Ti4HfN5 in Immm by DFT (PBEsol) -> conventional cell volume 195.4 Å³, number of formula units Z 2, volume per atom 9.769 Å³
ZnAuZr in P6_3/mmc by r2SCAN meta-GGA -> volume of the conventional unit cell (6 atoms) 105.2 Å³, volume per atom 17.53 Å³